[r2SCAN] Ca-Y-Pd-Cu compound CaYPdCu (space group Amm2, No. 38): Pd-site Vzz = 7.40 ×10²¹ V/m², quadrupole asymmetry parameter for palladium = 0.45, magnitude of e²qQ/h at the Pd site = 118 MHz, position of the highest-frequency peak in the palladium NQR spectrum = 34.2 MHz, Cu-site Vzz = 3.19 ×10²¹ V/m², quadrupole asymmetry parameter for copper = 0.56
[r2SCAN+rVV10] orthorhombic SrBi2Ta2O9(100) with a cubic MgAl2O4(100) overlayer: closest atomic contact across the interface = 1.89 Å
[r2SCAN] La2MoN4 (space group P21/c), (011) surface, ending in N over N and LaN: calculated band gap energy at the crystal face = 1.60 eV
[r2SCAN+rVV10] Cu2CSe3 (space group Imma, No. 74): ρ = 5.45 g/cm^3, energy above the convex hull of competing phases = 325 meV atom⁻¹, cohesive energy = 3.82 eV per atom, DOS at EF = 0.23 per eV per atom
[HSE06] Zr2MoB6 (zirconium molybdenum boride) (space group P6/mmm, No. 191), (10-10) surface plane, film thickness 4.6 Å: calculated bandgap energy = 0.00 eV
[r2SCAN+rVV10] amorphous Hf50W27Ba23 oxide (remark: a learned potential made the glass): mass density = 7.37 g/cm^3
[r2SCAN] MoSi2 on AlSb(001): energy per unit interface area = 1.96 J m-2
[r2SCAN+rVV10 with HSE06 band edges] AgCuAl2Te4 (silver copper aluminum telluride) (space group I-42m, No. 121), Co_Cu (remark: further charges may be stable): 300 K emission peak width (FWHM) for capture of a CBM electron by the +1 charge state = 0.32 eV
[r2SCAN] Ca2FePtO6 (space group P21/c): Fermi-level density of states g(EF) in the presence of SOC = 0.43 per eV per atom, cohesive energy including spin-orbit coupling = 5.10 eV per atom
[r2SCAN] Ti2IrZn (space group Cmcm): atomic volume = 14.9 Å³ per atom
[r2SCAN] wurtzite-derived Zn3MoN4(120): surface energy γ = 1.06 J m-2
[r2SCAN] CuS2/ZnO(000-1) Schottky contact: energy per unit interface area = 0.94 J m-2
[r2SCAN] CaCeN2 (calcium cerium nitride) (space group R-3m, No. 166): energy above the convex hull = 0.0 meV atom⁻¹, cohesive energy = 5.43 eV per atom, ρ = 5.51 g/cm^3
[r2SCAN] EuCuSF (space group P4/nmm, No. 129): magnitude of e²qQ/h at the Cu site = 1.01 MHz, position of the highest-frequency peak in the copper NQR spectrum = 0.507 MHz, S-site Vzz = 0.116 ×10²¹ V/m², quadrupole asymmetry parameter for sulfur = 0.00, magnitude of e²qQ/h at the S site = 0.194 MHz, position of the highest-frequency peak in the sulfur NQR spectrum = 0.097 MHz
[r2SCAN] Hf4NbC4 (hafnium niobium carbide) (space group I4/m, No. 87), (110) surface plane, a half layer of Nb termination above HfC: outward displacement of the outermost Nb atoms relative to the slab centre = -0.26 Å
[HSE06] α-Bi2O2(SeO3), V_Bi, 4c site (0.38, 0.25, 0.47): transition level ε(+/0) measured from the VBM = 0.81 eV, transition level ε(+/0) measured down from the CBM = 3.25 eV, transition level ε(0/-) measured from the VBM = 1.30 eV, transition level ε(0/-) measured down from the CBM = 2.76 eV, transition level ε(-/3-) measured from the VBM = 1.33 eV, transition level ε(-/3-) measured down from the CBM = 2.73 eV
[DD-RSH-CAM] NdLuSc2O6 (neodymium lutetium scandium oxide) (space group Pmc21, No. 26) (remark: 4f levels left out): calculated DD-RSH-CAM direct–fundamental gap difference Eg,dir − Eg = 0.07 eV
[r2SCAN] MnP-type PdSi (space group Pnma), -2% biaxial strain in the (001) plane: lowest zone-center optical phonon frequency (negative if imaginary) = 96.77 cm⁻¹
[r2SCAN with HSE06 band edges] SrHg2O2Cl2 (space group P21/c), interstitial H, in equilibrium with the phases into which the crystal would decompose (remark: further charges may be stable): ΔEf(q = +1) with the Fermi energy at the VBM = -1.03 eV, ΔEf(q = -1) with the Fermi energy at the VBM = 4.55 eV
[r2SCAN+rVV10 with HSE06 band edges] In3AsP2 (space group Cc, No. 9), H_i, at the allowed chemical potentials that minimize its formation energy: ΔEf(q = +1) with the Fermi energy at the VBM = 0.93 eV, ΔEf(q = 0) with the Fermi energy at the VBM = 2.00 eV, ΔEf(q = -1) with the Fermi energy at the VBM = 3.09 eV
[r2SCAN] CaLaRhCu (space group Amm2): n(Cu 3d) per atom summed over filled states = 9.8, Cu 3d-band center vs. EF (occupied states) = -3.10 eV
[r2SCAN] CsCuHfS3 (cesium copper hafnium sulfide) (space group Cmcm, No. 63): average electron effective mass = 0.76 m₀
[r2SCAN+rVV10 with HSE06 band edges] Pnnm InS(100) on Cc Cu2SiSe3(010): valence band offset Ev(InS) − Ev(Cu2SiSe3) = -1.36 eV, conduction band offset Ec(InS) − Ec(Cu2SiSe3) = -0.89 eV
[MN15-L] Zr-Cr-Ti-Mn compound Zr2CrTi2Mn (space group Cmcm, No. 63): mean density of states in a window of roughly ±0.4 eV centred on EF = 0.985 states/eV per atom